Computed values

Mg3PtAg2 (P4/mmm, no. 123)
functional: r2SCAN
reflectance trough wavelength: 540 nm
R_min at the reflectivity dip: 70 %

Heusler Fe2CrGa
functional: r2SCAN
reflectance trough wavelength: 520 nm
R_min at the reflectivity dip: 52 %

InNb3S6 (P6_3/mcm, no. 193)
functional: r2SCAN
reflectance trough wavelength: 720 nm
R_min at the reflectivity dip: 27 %

BaSr2Al9 (R-3m, no. 166)
functional: r2SCAN
reflectance trough wavelength: 410 nm
R_min at the reflectivity dip: 62 %

Sc4Pt2CuAu (R-3m)
functional: r2SCAN
reflectance trough wavelength: 440 nm
R_min at the reflectivity dip: 21 %

ScNbAs2 (R3m, no. 160)
functional: r2SCAN
reflectance trough wavelength: 460 nm
R_min at the reflectivity dip: 40 %